{"formula": "Ba2ZrSnO6", "sg": "P4/mmm", "xc": "GGA-PBE", "unit cell volume [Å³]": 148.3, "number of formula units Z": 1, "volume per atom [Å³]": 14.83}
{"formula": "Rb4KU3O12", "sg": "Im-3m", "xc": "r2SCAN meta-GGA", "unit cell volume [Å³]": 693.2, "number of atoms in the cell": 40, "volume per atom [Å³]": 17.33}
{"formula": "Ga2Ge2Te", "sg": "I41/amd", "xc": "r2SCAN meta-GGA", "conventional cell volume [Å³]": 516.8, "number of formula units Z": 4}
{"formula": "Zr12AlGaO2", "sg": "R-3", "xc": "GGA-PBEsol", "unit cell volume (hexagonal axes) [Å³]": 915.2, "number of formula units Z": 3}
{"formula": "BaSrHf2O6", "sg": "P4/mmm", "xc": "GGA-PBEsol", "unit cell volume [Å³]": 141.2, "number of formula units Z": 1}
{"formula": "HfPd3In2", "sg": "Cmmm", "xc": "r2SCAN meta-GGA", "cell volume [Å³]": 427.0, "number of formula units Z": 4}
{"formula": "MgPtSi", "sg": "Pnma", "xc": "GGA-PBEsol", "conventional cell volume [Å³]": 190.3, "number of atoms in the cell": 12}
{"formula": "Pb2TiSnO6", "sg": "Amm2", "xc": "GGA-PBE", "conventional cell volume [Å³]": 276.2, "number of atoms in the cell": 20}
{"formula": "K2Te", "sg": "Fm-3m", "xc": "PET-MAD-S 1.6+D3(BJ) (machine-learned potential)", "cell volume V (Z = 4) [Å³]": 527.1, "volume per atom [Å³]": 43.93}
{"formula": "TaTi2", "sg": "Fd-3m", "xc": "HSE06 hybrid DFT", "volume of the unit cell (24 atoms) [Å³]": 419.1}
{"formula": "NiPd", "sg": "R-3m", "xc": "MACE-MPA-0 (machine-learned potential)", "unit cell volume (hexagonal axes) [Å³]": 160.1, "number of formula units Z": 6, "volume per atom [Å³]": 13.35}
{"formula": "Pt4P2O9", "sg": "Pnma", "xc": "GGA-PBEsol", "conventional cell volume (Z = 4) [Å³]": 743.9}